formula & functional & remark & result \\
\hline
tin dioxide (101)/potassium bromate (11-20) interface & r²SCAN+rVV10 with HSE06 band edges & - & valence band offset of SnO$_2$ with respect to KBrO$_3$ 0.191 eV; conduction band offset of SnO$_2$ with respect to KBrO$_3$ -1.74 eV \\
titanium dioxide (100) [P4$_2$/mnm]/SrMg$_2$As$_2$(0001) interface & r²SCAN+rVV10 with HSE06 band edges & - & valence band offset of TiO$_2$ with respect to SrMg$_2$As$_2$ -3.01 eV; conduction band offset of TiO$_2$ with respect to SrMg$_2$As$_2$ -1.49 eV \\
strontium hydride chloride (001)/lead sulfide (100) interface & r²SCAN+rVV10 with HSE06 band edges & - & valence band offset of SrHCl with respect to PbS -2.05 eV; conduction band offset of SrHCl with respect to PbS 2.55 eV \\
titanium dioxide (101) [P4$_2$/mnm]/lead bromide (001) interface & r²SCAN+rVV10 with HSE06 band edges & - & valence band offset of TiO$_2$ with respect to PbBr$_2$ -0.34 eV \\
P63mc CdSe(10-10) on P-421m BaS3(100) & r²SCAN+rVV10 with HSE06 band edges & - & valence band offset of CdSe with respect to BaS$_3$ 0.08 eV; conduction band offset of CdSe with respect to BaS$_3$ -0.92 eV \\
Pmn21 AgCu2PS4(010) on P-3m1 HfS2(0001) & r²SCAN+rVV10 with HSE06 band edges & - & valence band offset of AgCu$_2$PS$_4$ with respect to HfS$_2$ 0.81 eV; conduction band offset of AgCu$_2$PS$_4$ with respect to HfS$_2$ 1.46 eV \\
I41/amd HfSiO4(110) on P42/mnm MgF2(100), fit 2 & r²SCAN+rVV10 with HSE06 band edges & - & valence band offset of HfSiO$_4$ with respect to MgF$_2$ 2.63 eV; conduction band offset of HfSiO$_4$ with respect to MgF$_2$ 0.284 eV \\
tetragonal zirconia(100)/magnesium germanium nitride (010) interface & r²SCAN+rVV10 with HSE06 band edges & - & valence band offset of ZrO$_2$ with respect to MgGeN$_2$ -1.92 eV; conduction band offset of ZrO$_2$ with respect to MgGeN$_2$ -0.40 eV \\
R-3c LaAlO3(10-14) on Cmcm La3TaO7(001) & r²SCAN+rVV10 with HSE06 band edges & - & valence band offset of LaAlO$_3$ with respect to La$_3$TaO$_7$ -0.557 eV; conduction band offset of LaAlO$_3$ with respect to La$_3$TaO$_7$ -0.241 eV \\
silver aluminum telluride (110)/aluminum antimonide (110) interface & r²SCAN+rVV10 with dielectric-dependent hybrid r²SCAN band edges & not checked against measurements & valence band offset of AgAlTe$_2$ with respect to AlSb -0.57 eV; conduction band offset of AgAlTe$_2$ with respect to AlSb 0.04 eV \\
magnesium oxide (100)/zinc telluride (110) interface & r²SCAN+rVV10 with HSE06 band edges & - & valence band offset of MgO with respect to ZnTe -1.14 eV; conduction band offset of MgO with respect to ZnTe 3.52 eV \\
magnesium cyanamide (01-12)/zinc telluride (100) interface & r²SCAN+rVV10 with HSE06 band edges & - & valence band offset of MgCN$_2$ with respect to ZnTe -2.01 eV; conduction band offset of MgCN$_2$ with respect to ZnTe 0.99 eV \\